DFT results

Formula & Space group & System & Theory & Remark & Result \\
\hline
27R-SiC & R3m & - & r2SCAN & - & lowest q = 0 optical phonon frequency ν_opt (minus sign if imaginary) 103.3 cm⁻¹ \\
RbCo2Se3 & Cmcm, #63 & at 300 K & r2SCAN & metallic, and in good metals electrons carry most of the heat; the lattice part leaves out scattering by electrons, so may be too high & κ_L 0.62 W/m·K; isotope-pure lattice thermal conductivity (LTC) 0.62 W/m·K; lattice thermal conductivity of a polycrystal with 100 nm grains 0.57 W/m·K; phonon thermal diffusivity D_ph 0.41 mm²/s; C_V/V 1.51 MJ/(m³ K); C_v-weighted anharmonic phonon linewidth as % of frequency 4.2 \\
marcasite-type FeSe2 & Pnnm & holes & r2SCAN with spin–orbit coupling & The undoped crystal's own electrons and holes change the coefficient by 10 μV/K or more up to 10¹⁸ per cm³ at 600 K and up to 10¹⁹ at 900 K, and the second set's often at heavier doping and lower temperature too. Those values hang on the gap, and on giving electrons and holes the same relaxation time. r2SCAN usually makes a gap too narrow & max. power factor/τ (T = 300 K) 11 ×10¹⁰ W/(m K² s); max. power factor/τ (T = 600 K) 37 ×10¹⁰ W/(m K² s); max. power factor/τ (T = 900 K) 58 ×10¹⁰ W/(m K² s) \\
InAsO4 & C2221 & - & PBEsol & doubtful: it relaxed to a cell whose proportions differ from the given one's by over 8% & mean clamped-ion dielectric constant 3.393; directionally averaged long-wavelength refractive index 1.842 \\
Ag5Sb & Cmmm & - & r2SCAN & - & electric field gradient V_zz at Sb 4.80 ×10²¹ V/m²; electric field gradient asymmetry η at the antimony nucleus 0.00; abs(C_Q) for Sb 63.0 MHz; highest nuclear quadrupole resonance frequency of antimony 18.9 MHz \\
BaPd2Al3 & P6/mmm, #191 & - & SCAN & doubtful: it includes the strain energy of another functional's geometry & ΔE_f -0.69 eV atom⁻¹ \\
Ag2ZnP2O7 & P42/mnm & (100) surface, ending in AgO2 over AgP2O2 & r2SCAN & - & outward relaxation of surface Ag atoms relative to the slab center 0.28 angstrom; outward relaxation of surface O atoms relative to the slab center -0.03 angstrom \\
Y10Ge3As3 & P-62m, #189 & - & r2SCAN & - & elastic constant C11 162 GPa; elastic constant C12 51.0 GPa; elastic constant C13 38.9 GPa; elastic constant C33 120 GPa; elastic constant C44 49.7 GPa \\
Mg2Ge2As3P (210) surface & C2, #5 & - & r2SCAN & - & surface energy 0.73 J/m² \\
Fe4Ni5 & I4/mmm, #139 & - & r2SCAN & - & reflectance trough wavelength 740 nm; reflectivity at the dip 59 % \\
Mg2MnNb2O8 & C2/c, #15 & - & Boltzmann equation in r2SCAN+U & without scattering by spins & r2SCAN+U Boltzmann-transport phonon thermal conductivity anisotropy factor (highest/lowest direction) at room temperature 1.53; lowest directional κ_L at room temperature (r2SCAN+U, phonon BTE) 4.02 W/m·K; isotropically averaged lattice contribution to the thermal conductivity at room temperature (DFT+U, r2SCAN functional) 4.83 W/m·K \\
MnInNO & Pmc21 & on the lattice of MgInNO & r2SCAN & - & N(E) within ~0.2 eV of E_F 0.125 states/eV per atom; spin polarization ratio near the Fermi energy 72.85 %; maximum local spin moment 4.082 μ_B \\
YbInBr3 & Cmcm & - & HSE06 & - & calculated VBM–CBM gap 2.36 eV \\
Nb3Se & Pm-3n, #223 & on the lattice of Nb3Te & PBEsol & - & N(E) within ~0.2 eV of E_F 0.573 states/eV per atom \\
RbKPtSe2 & Imm2, #44 & - & r2SCAN+rVV10 & - & calculated lowest direct energy gap with spin–orbit effects 1.72 eV \\
tantalum arsenide (103) on top of PtCoO2(01-12) & - & - & r2SCAN+rVV10 & - & work of separation W_sep 1.58 J/m²; closest atomic contact across the interface 1.87 angstrom; CPD -0.17 eV \\